DFT results

Q: What does DFT-r2SCAN give for substitutional Cu on the Au site in Ta4AuSiC2 in P-6m2, No. 187 (substitution level 1/4)?
A: The lattice constant a is 3.190 Å, the lattice constant c is 12.85 Å, the mean distance from the doped site to its 12 nearest neighbours is 3.015 Å and the change in volume per atom is -0.802 %.

Q: What does DFT-PBEsol give for ZnZrF6 in R-3, No. 148 (uniaxially strained by -0.8% along [0001])?
A: The lattice constant a is 5.696 Å, the lattice constant c is 13.83 Å, the density is 3.468 g/cm³, the mean distance to the nearest neighbour is 2.008 Å, the shortest distance from Zr to its first shell of neighbours is 2.006 Å and the longest distance from Zr to its first shell of neighbours is 2.006 Å.

Q: What does DFT-r2SCAN give for YCu2Al3 in P6/mmm, No. 191?
A: The lattice constant a is 5.314 Å and the lattice constant c is 4.030 Å.

Q: What does DFT-r2SCAN give for HfZrTi2Si8 in Pm, No. 6 (+1.6% (100) biaxial strain)?
A: The lattice constant a is 7.150 Å, the lattice constant b is 3.666 Å, the lattice constant c is 7.440 Å, the density is 5.182 g/cm³, the mean distance to the nearest neighbour is 2.537 Å and the shortest distance from Zr to its first shell of neighbours is 2.706 Å.

Task: estimate the r2SCAN+D3(BJ) result for NbSiSe in P4/nmm, No. 129.
Answer: lattice constant a 3.418 Å, lattice constant c 9.323 Å, density 6.096 g/cm³, mean distance to the nearest neighbour 2.582 Å, shortest distance from Se to its first shell of neighbours 2.705 Å and longest distance from Se to its first shell of neighbours 2.705 Å

Task: estimate the DFT-r2SCAN result for C substituting for Ge in GeSi11 in C222 (1 in 4).
Answer: lattice constant a 5.407 Å, lattice constant b 16.22 Å, lattice constant c 5.409 Å, mean distance from the doped site to its 4 nearest neighbours 1.999 Å and change in volume per atom -2.842 %

Q: What does DFT-HSE06 give for Mg3HgZn4Se8 in P3m1, No. 156 (-1% (0001) biaxial strain)?
A: The lattice constant a is 4.094 Å, the lattice constant c is 27.30 Å, the density is 4.890 g/cm³, the mean distance to the nearest neighbour is 2.498 Å, the shortest distance from Zn to its first shell of neighbours is 2.466 Å and the longest distance from Zn to its first shell of neighbours is 2.498 Å.

Experimentally, Zr2Ga (I4/mcm) has a = 6.712, c = 5.443 Å (CuAl2 type).
Task: estimate the DFT-PBE result for Zr2Ga in I4/mcm, No. 140.
Answer: lattice constant a 6.724 Å and lattice constant c 5.436 Å